First-principles data

Calculations on AgEuAs (P6$_{3}$/mmc, no. 194) with CHGNet 0.3.0 (machine-learned potential) yield a volume of the conventional unit cell of 143.7 Å³ and a number of formula units Z of 2.